## B$_{2}$O$_{3}$-II
HSE06 with spin-orbit coupling where it matters, at 300 K results
density of states effective mass of holes calculated with the HSE06 hybrid functional: 6.45 m_0